Computed values

trigonal SrOsFeS₆ [P3̄1m, trigonal] by PBEsol+DMFT -> γ 19.647 mJ/(mol K²)
rhombohedral Cu₃ZnGe [R3̄m, rhombohedral] by DFT-r2SCAN -> energy above the hull (EAH) 76 meV atom⁻¹, E_coh per atom 3.39 eV atom⁻¹, N(EF) 0.24 per eV per atom, Sommerfeld parameter γ from the bare DOS at EF 2.85 mJ/(mol K²), ρ 7.86 g/cm³
MnNi6Sn [P-6m2] by DFT-r2SCAN -> energy above the hull (EAH) 58 meV atom⁻¹, E_coh per atom 4.41 eV atom⁻¹, N(EF) 0.84 per eV per atom, Sommerfeld parameter γ from the bare DOS at EF 15.84 mJ/(mol K²), ρ 9.10 g/cm³, formation energy E_f calculated with spin–orbit coupling (SOC) -0.110 eV atom⁻¹
tetragonal PtRuCuAl [P4₂/mmc, tetragonal], on the lattice of PtAgCuAl by PBEsol+DMFT -> γ 18.396 mJ/(mol K²)
tetragonal SrMgInSn₂ [I4̄m2, tetragonal] by DFT-r2SCAN -> energy above the hull (EAH) 41 meV atom⁻¹, E_coh per atom 2.90 eV atom⁻¹, N(EF) 0.32 per eV per atom, Sommerfeld parameter γ from the bare DOS at EF 3.75 mJ/(mol K²), ρ 5.32 g/cm³, formation energy E_f calculated with spin–orbit coupling (SOC) -0.419 eV atom⁻¹
Y4Ge2N [I4/mmm] by DFT-r2SCAN -> energy above the hull (EAH) 100 meV atom⁻¹, E_coh per atom 5.30 eV atom⁻¹, N(EF) 0.70 per eV per atom, Sommerfeld parameter γ from the bare DOS at EF 11.55 mJ/(mol K²), ρ 5.35 g/cm³
monoclinic Pd₂Ag₈Au [C2/m, monoclinic] by DFT-r2SCAN -> energy above the hull (EAH) 11 meV atom⁻¹, E_coh per atom 3.21 eV atom⁻¹, N(EF) 0.28 per eV per atom, Sommerfeld parameter γ from the bare DOS at EF 7.2 mJ/(mol K²), ρ 11.43 g/cm³, formation energy E_f calculated with spin–orbit coupling (SOC) -0.064 eV atom⁻¹
monoclinic Sc₂TiGeO₇ [Cm, monoclinic] by DFT-PBEsol -> linear CTE α_avg (300 K) 2.547 ppm/K, thermodynamic Grüneisen parameter γth at room temperature 0.446, Cp at room temperature 203.4 J/(mol K), third-law entropy at 298.15 K 196.6 J/(mol K)
orthorhombic Sr₂Zn₃Sn₅ [Ibam, orthorhombic] by DFT-r2SCAN -> energy above the hull (EAH) 57 meV atom⁻¹, E_coh per atom 2.76 eV atom⁻¹, N(EF) 0.27 per eV per atom, Sommerfeld parameter γ from the bare DOS at EF 6.3 mJ/(mol K²), ρ 6.13 g/cm³, formation energy E_f calculated with spin–orbit coupling (SOC) -0.334 eV atom⁻¹
tetragonal LaRhNiSnAs [P4/nmm, tetragonal], (100)-oriented surface, 4.3 Å film by PBEsol+DMFT -> γ 9.475 mJ/(mol K²)
tetragonal Co₂Al₃ [I4/mmm, tetragonal], at 4.5 GPa by PBEsol+DMFT -> γ 18.130 mJ/(mol K²)
orthorhombic LaInGe [Cmcm, orthorhombic] by DFT-r2SCAN -> energy above the hull (EAH) 46 meV atom⁻¹, E_coh per atom 4.12 eV atom⁻¹, N(EF) 0.36 per eV per atom, Sommerfeld parameter γ from the bare DOS at EF 2.52 mJ/(mol K²), ρ 7.00 g/cm³
monoclinic W₄Mo [C2/m, monoclinic] by PBEsol+DMFT -> γ 5.555 mJ/(mol K²)
monoclinic YTh₃Cr₈Al₆C₆ [Cm, monoclinic], double counting: fixed, bands: pbesol, kelvin: 600 by PBEsol+DMFT at 600 K with a fixed double counting -> relative DMFT spectral weight of the magnetic ions at the poorer gap edge (taken as 0 for no gap or a gap set by a wide band) 0.00 %, electronic heat capacity coefficient by DMFT 74 mJ/(mol K²)
tetragonal Ca₃Pd₂Pt [P4/mmm, tetragonal] by DFT-r2SCAN -> energy above the hull (EAH) 26 meV atom⁻¹, E_coh per atom 4.11 eV atom⁻¹, N(EF) 0.27 per eV per atom, Sommerfeld parameter γ from the bare DOS at EF 3.84 mJ/(mol K²), ρ 6.87 g/cm³, formation energy E_f calculated with spin–orbit coupling (SOC) -0.728 eV atom⁻¹
Hf3Ru2Ni [P4/mmm] by PBEsol+DMFT -> γ 11.370 mJ/(mol K²)
monoclinic CaNi₃As₂ [C2/m, monoclinic] by DFT-r2SCAN -> energy above the hull (EAH) 0.0 meV atom⁻¹, E_coh per atom 4.27 eV atom⁻¹, N(EF) 0.53 per eV per atom, Sommerfeld parameter γ from the bare DOS at EF 7.44 mJ/(mol K²), ρ 6.82 g/cm³
NbSbO5 [C2/c] by DFT-r2SCAN -> constant-volume heat capacity at 50 K 16.1 J/(mol K), constant-volume heat capacity at 100 K 49.7 J/(mol K), constant-volume heat capacity at 200 K 100.1 J/(mol K), constant-volume heat capacity at 298 K 127.4 J/(mol K), constant-volume heat capacity at 600 K 158.9 J/(mol K), constant-volume heat capacity at 1000 K 168.7 J/(mol K)
cubic NbIr₃ [Pm3̄m, cubic], at 2 GPa by PBEsol+DMFT -> γ 3.388 mJ/(mol K²)
La2PdZnAs2O2 [P-4m2] by PBEsol+DMFT -> γ 10.104 mJ/(mol K²)
trigonal Bi₄GeTe₆S [P3̄m1, trigonal] by r²SCAN+rVV10 -> constant-volume heat capacity at 50 K 176 J/(mol K), constant-volume heat capacity at 100 K 256 J/(mol K), constant-volume heat capacity at 200 K 287 J/(mol K), constant-volume heat capacity at 298 K 294 J/(mol K), constant-volume heat capacity at 600 K 298 J/(mol K), constant-volume heat capacity at 1000 K 299 J/(mol K)
orthorhombic Mn₃NiP₂ [Pmc2₁, orthorhombic] by DFT-r2SCAN -> energy above the hull (EAH) 0.0 meV atom⁻¹, E_coh per atom 4.13 eV atom⁻¹, N(EF) 0.16 per eV per atom, Sommerfeld parameter γ from the bare DOS at EF 2.22 mJ/(mol K²), ρ 6.24 g/cm³
amorphous Al45Ti30Hf25 oxide by r²SCAN+rVV10 (remark: a learned potential made the glass) -> vibrational entropy at 300 K 1.95 k_B per atom, zero-point vibrational energy (ZPVE) 79.9 meV atom⁻¹
mixed-valence perovskite CsAuBr₃ by r²SCAN+rVV10 -> constant-volume heat capacity at 50 K 80.5 J/(mol K), constant-volume heat capacity at 100 K 106.5 J/(mol K), constant-volume heat capacity at 200 K 119.0 J/(mol K), constant-volume heat capacity at 298 K 122.0 J/(mol K), constant-volume heat capacity at 600 K 124.0 J/(mol K), constant-volume heat capacity at 1000 K 124.5 J/(mol K)